Computed values

At the r²SCAN+rVV10 level, a neutral selenium vacancy (V_Se) in TeSe2 (space group C2) (Se-rich conditions) shows a unrelaxed formation energy of 1.49 eV and a change of net moment of 0.0 μB. According to DFT (r2SCAN), a neutral Zn vacancy in Na2Zn2O3 (space group P43212) (Zn-rich) has a unrelaxed formation energy of 6.13 eV. According to DFT (r2SCAN), a neutral Y vacancy in LaYO3 (space group Ibca) (site 8e at 0 0.25 0.28, Y-rich) has a unrelaxed formation energy of 15.65 eV and a change of net moment of 1 μB. At the DFT (r2SCAN) level, a neutral phosphorus vacancy (V_P) in Zr4C2BiP (space group P-6m2) (P-rich conditions) shows a unrelaxed formation energy of 3.03 eV and a change of net moment of 0.0 μB. According to DFT (r2SCAN), a neutral copper vacancy (V_Cu) in Y3ScCu4 (space group P4/mmm) (Cu-rich environment, lattice site 2h, frac. coords 0.5 0.5 0.13) has a unrelaxed formation energy of 1.03 eV and a change of net moment of 0.0 μB. According to DFT (r2SCAN), a neutral cadmium vacancy (V_Cd) in Cd5ZnO6 (space group C2/m) (2a site (0, 0, 0), Cd-rich conditions) has a unrelaxed formation energy of 5.30 eV and a change of net moment of 0.0 μB. According to DFT (r2SCAN), a neutral strontium vacancy (V_Sr) in strontium trisulfide (space group P-42_1m) (Sr-rich conditions) has a unrelaxed formation energy of 6.72 eV. At the DFT (r2SCAN) level, a neutral gallium vacancy (V_Ga) in calcium gallium sulfide (space group Cccm) (Ga-rich conditions) shows a unrelaxed formation energy of 5.72 eV and a change of net moment of 1 μB. At the r²SCAN+rVV10 level, a neutral S vacancy in bismuthinite (Bi2S3) (space group Pnma) (site 4c at 0.38 0.25 0.56, S-rich) shows a unrelaxed formation energy of 2.20 eV and a change of net moment of 0.0 μB. According to DFT (r2SCAN), a neutral aluminum vacancy (V_Al) in La5Ni2Al3 (space group Cmcm) (4c site (0, 0.62, 0.25), under Al-rich conditions) has a unrelaxed formation energy of 2.31 eV and a change of net moment of 0.0 μB. According to DFT (r2SCAN), a neutral sulfur vacancy (V_S) in zincblende zinc monosulfide (S-rich conditions) has a unrelaxed formation energy of 4.59 eV and a change of net moment of 0.0 μB. According to DFT (r2SCAN), a neutral Co vacancy in LaCo4B (space group P6/mmm) (site 2c at 1/3 2/3 0, Co-rich) has a unrelaxed formation energy of 1.28 eV. According to r²SCAN+U, a neutral phosphorus vacancy (V_P) in CuFeO(PO4) (space group Pnma) (P-rich conditions) has a unrelaxed formation energy of 15.69 eV and a change of net moment of 1 μB. According to r²SCAN+rVV10, a neutral S vacancy in PdGeS3 (space group C2/m) (site 4i at 0.32 0 0.35, S-rich) has a unrelaxed formation energy of 2.71 eV and a change of net moment of 0.0 μB. At the DFT (r2SCAN) level, a neutral nitrogen vacancy (V_N) in Ta3Zn2N (space group P4_132) (N-rich conditions) shows a unrelaxed formation energy of 4.06 eV and a change of net moment of 0.0 μB. At the DFT (r2SCAN) level, a neutral oxygen vacancy (V_O) in AgCuGa2O4 (space group P-6m2) (Wyckoff site 2g, x = 0, y = 0, z = 0.18, oxygen-rich environment) shows a unrelaxed formation energy of 4.69 eV and a change of net moment of 0.0 μB. According to DFT (r2SCAN), a neutral aluminum vacancy (V_Al) in CaAl2SiO6 (space group Cc) (4a site (0.01, 0.41, 0.52), Al-rich conditions) has a unrelaxed formation energy of 14.79 eV and a change of net moment of 3 μB. At the DFT (r2SCAN) level, a neutral platinum vacancy (V_Pt) in Mg2PtSi (space group P6_3/mmc) (Pt-rich conditions) shows a unrelaxed formation energy of 4.56 eV. According to DFT (r2SCAN), a neutral zinc vacancy (V_Zn) in wurtsalt ZnZrN2 (Zn-rich conditions) has a unrelaxed formation energy of 4.77 eV and a change of net moment of 0.0 μB. According to DFT (r2SCAN), a neutral titanium vacancy (V_Ti) in Ti6Ge5 (space group Ibam) (Wyckoff site 8g, x = 0, y = 0.31, z = 0.25, titanium-rich environment) has a unrelaxed formation energy of 2.36 eV. At the DFT (r2SCAN) level, a neutral barium vacancy (V_Ba) in barium indium tantalate (space group Fm-3m) (Ba-rich conditions) shows a unrelaxed formation energy of 10.62 eV and a change of net moment of 2 μB. At the DFT (r2SCAN) level, a neutral Ni vacancy in YNiGe3 (space group Cmmm) (Ni-rich) shows a unrelaxed formation energy of 1.46 eV and a change of net moment of 0.0 μB. According to DFT (r2SCAN), a neutral ruthenium vacancy (V_Ru) in LaRuSn3 (space group Pm-3n) (Ru-rich conditions) has a unrelaxed formation energy of 1.53 eV and a change of net moment of 0.0 μB. According to DFT (r2SCAN), a neutral sulfur vacancy (V_S) in ZnNiCr4S8 (space group F-43m) (16e site (0.87, 0.87, 0.87), under S-rich conditions) has a unrelaxed formation energy of 3.46 eV and a change of net moment of 2 μB.